DFT results

Compound	Space group	System	Theory	Remark	Hole effective mass mh* harmonically averaged over directions [m_0]
Li6PN	P-3m1	2 + 2 superlattice	AK13	-	0.803
C2H7N3O2	P-1	at 4 GPa	LDA	-	2.584
HfTi7N8O4	Imm2	-	mTASK	doubtful	0.664
ordered GaTe0.5Se0.5	C2/m	isolated sheet, 3 layers	rVV10	-	1.134